[r2SCAN+rVV10 with HSE06 band edges] SrNb4O6(001) [P4/mmm]/CuCrO2(1-102) [R-3m] contact (remark: this method failed a lab check: a barrier's change between two metals on one substrate): Schottky barrier height for electrons = 1.45 eV, Schottky barrier height for holes = 1.81 eV
[r2SCAN with HSE06 band edges] Sc3RuC4 deposited on Si(100) (remark: this method failed its lab check): Schottky barrier height for electrons = 0.17 eV, Schottky barrier height for holes = 0.95 eV
[r2SCAN with hybrid band edges] amorphous Mg0.9P0.1O1.15 on Si (remark: a learned potential made the glass; this method failed its lab check): conduction band offset (Mg0.9P0.1O1.15 relative to Si) = 1.872 eV, valence band offset (barrier for holes) = 3.289 eV
[r2SCAN with HSE06 band edges] TiRu deposited on GaAs(100) (remark: this method failed its lab check): Schottky barrier height for electrons = 0.51 eV, Schottky barrier height for holes = 0.71 eV
[r2SCAN with HSE06 band edges] PtBi2 on CdZnTe2(110) (remark: this method failed its lab check): Schottky barrier height for electrons = 0.73 eV, Schottky barrier height for holes = 0.75 eV
[r2SCAN+rVV10 with HSE06 band edges] Au(111) [Fm-3m]/InF3(11-20) [R-3c] contact, fit 3 (remark: this method failed a lab check: a barrier's change between two metals on one substrate): Schottky barrier height for electrons = 1.32 eV, Schottky barrier height for holes = 5.12 eV
[r2SCAN+rVV10 with HSE06 band edges] ThNi2(10-10) [P6/mmm]/ZnSb2O6(101) [P42/mnm] contact (remark: this method failed a lab check: a barrier's change between two metals on one substrate): Schottky barrier height for electrons = -0.77 eV, Schottky barrier height for holes = 3.58 eV
[r2SCAN meta-GGA] Te_Si at the C49-TiSi2(021)/Si(110) interface, 2D concentration of 1.19×10¹⁴ atoms per cm² (remark: an idealized interface; this method failed its lab check): electron SBH = 0.16 eV, Schottky barrier height to p-type material, φBp = 0.62 eV
[r2SCAN with HSE06 band edges] MoIr deposited on 6H-SiC(000-1) (remark: this method failed its lab check): Schottky barrier height for electrons = 0.75 eV, Schottky barrier height for holes = 2.16 eV
[r2SCAN+rVV10 with HSE06 band edges] monolayer WSe2/Sn(100) interface (remark: this method failed a lab check: a barrier's change between two contacts, against spectra): Schottky barrier height for electrons = 0.868 eV, Schottky barrier height for holes = 0.881 eV
[HSE06 hybrid DFT] Cl as an interstitial at the interface of NiSi(100) on Si(111), 1.3×10¹⁴ per cm² (remark: another sort of site lies lower; a lone dopant may differ; an idealized interface; the same calculation in r2SCAN failed its lab check): electron SBH = 0.62 eV, Schottky barrier height to p-type material, φBp = 0.53 eV
[r2SCAN with HSE06 band edges] Lu deposited on GaN(000-1) (remark: this method failed its lab check): Schottky barrier height for electrons = -0.07 eV, Schottky barrier height for holes = 3.22 eV
[r2SCAN with HSE06 band edges] MoB on Ga2AsP(001) (remark: this method failed its lab check): Schottky barrier height for electrons = 1.10 eV, Schottky barrier height for holes = 0.70 eV
[r2SCAN+rVV10 with HSE06 band edges] ZrSi(010) [Cmcm]/SnF4(001) [I4/mmm] contact (remark: this method failed a lab check: a barrier's change between two metals on one substrate): Schottky barrier height for electrons = 0.17 eV, Schottky barrier height for holes = 5.37 eV
[r2SCAN+rVV10 with HSE06 band edges] WP2(010) [Cmc21]/MgH2(100) [P42/mnm] contact, fit 2 (remark: this method failed a lab check: a barrier's change between two metals on one substrate): Schottky barrier height for electrons = 0.780 eV, Schottky barrier height for holes = 4.10 eV
[r2SCAN with HSE06 band edges] Ga deposited on Ge(100): Schottky barrier height for electrons = 0.707 eV, Schottky barrier height for holes = -0.0541 eV